Ta4PTe4 (Pbam); r2SCAN+rVV10; volume 26.0 Å^3/atom
KBH4 (P3m1), start: r²SCAN; G0W0@r2SCAN; minimum direct band gap Eg (G0W0 on r2SCAN) 9.75 eV; lowest direct bandgap relative to the fundamental bandgap (one-shot GW from r2SCAN) 0.26 eV